## dicobalt boride (Co₂B) (space group I4/mcm, tetragonal)
LDA results
unit-cell volume (Z = 4): 97.51 Å³

## TiSnSe2Te2 (space group C2/m)
optB88-vdW results
cell volume: 353.6 Å³
number of formula units Z: 2